Calculated properties

CdSnS3 (space group R-3); PBE+D3(BJ); cell volume (hexagonal axes) 658.2 Å³; number of formula units Z 6
Ba3SrCu2O4Se2 (space group I4mm); GGA-PBEsol; cell volume 454.8 Å³; number of atoms in the cell 24
TaRu2Al (space group I-4m2); GGA-PBEsol; cell volume (Z = 2) 115.9 Å³; volume per atom 14.49 Å³
Tl2ReNCl4 (space group P4mm); r²SCAN; cell volume 218.8 Å³; number of formula units Z 1